{"formula": "Y2NpO6", "sg": "P42/mnm", "xc": "DFT-r2SCAN", "conventional cell volume [Å³]": 263.5, "number of formula units Z": 2, "volume per atom [Å³]": 14.64}
{"formula": "PtSi₂Ti", "sg": "Pmmm", "xc": "LAK", "conventional cell volume [Å³]": 57.35, "number of formula units Z": 1}
{"formula": "PbSSeSn", "sg": "Amm2", "xc": "rev-vdW-DF2", "conventional cell volume (Z = 2) [Å³]": 211.8}
{"formula": "Hg₅SeTe₄", "sg": "R3m", "xc": "DFT-r2SCAN", "conventional cell volume (hexagonal axes) [Å³]": 1028, "number of atoms in the cell": 30}
{"formula": "BaIr₂O₆", "sg": "P3̄1m", "xc": "DFT-r2SCAN", "conventional cell volume [Å³]": 135.9, "number of atoms in the cell": 9}
{"formula": "As₂Se₂Te", "sg": "C2/m", "xc": "rev-vdW-DF2", "conventional cell volume [Å³]": 513.2, "number of atoms in the cell": 20}
{"formula": "NbPd₂Sn₂Y", "sg": "Pmn2₁", "xc": "DFT-r2SCAN", "conventional cell volume [Å³]": 261.6, "number of formula units Z": 2}
{"formula": "Li2C2", "sg": "Immm", "xc": "DFT-r2SCAN", "conventional cell volume [Å³]": 93.28, "number of formula units Z": 2, "volume per atom [Å³]": 11.66}
{"formula": "YScO2(O2)", "sg": "P-1", "xc": "DFT-r2SCAN", "conventional cell volume (12 atoms) [Å³]": 140.6}
{"formula": "GaLiPd", "sg": "F4̄3m", "xc": "DFT-r2SCAN", "conventional cell volume [Å³]": 203.3, "number of formula units Z": 4, "volume per atom [Å³]": 16.94}
{"formula": "Sc3SeP2", "sg": "Immm", "xc": "DFT-r2SCAN", "conventional cell volume [Å³]": 231.3, "number of formula units Z": 2, "volume per atom [Å³]": 19.27}
{"formula": "Mg₂S₅Sn₃", "sg": "R3̄m", "xc": "DFT-PBEsol", "conventional cell volume (hexagonal axes, Z = 3) [Å³]": 639.2, "volume per atom [Å³]": 21.31}